## CdZnTe2 [I-42d]
G0W0@HSE06 with spin-orbit coupling results
inversion energy by G0W0 (negative if inverted): 1.88 eV
margin of the class by G0W0: 1.88 eV